Within r2SCAN+rVV10, TaCrBa2Se6 (C2/m) is found to have a total spin moment of 0.00 μB/formula unit.